Calculated properties

Task: estimate the r²SCAN result for Y4AlBi5 [I4/m].
Answer: density 7.687 g/cm³, mean distance to the nearest neighbour 3.072 Å, lattice constant a 9.915 Å, lattice constant c 6.273 Å and mean distance from the Bi site to its 6 nearest neighbours 3.138 Å

Q: What does r2SCAN + SOC give for K2MnBr5 [I4mm]?
A: The spin magnetisation is 0.18 T.